Calculated properties

According to r2SCAN with HSE06 band edges, TiSi on ZnO(10-10) (remark: this method failed its lab check) has a Schottky barrier Φn of -0.14 eV and a Schottky barrier Φp of 2.64 eV.
At the r2SCAN with HSE06 band edges level, the Ho–In2AsP (001) interface (remark: this method failed a lab check: a barrier's change between two contacts on one III–V crystal; this method failed a lab check: a barrier's change between two nitrides or other such compounds on Si or Ge; 4f levels left out) shows a Schottky barrier Φn of -0.500 eV and a Schottky barrier Φp of 1.25 eV.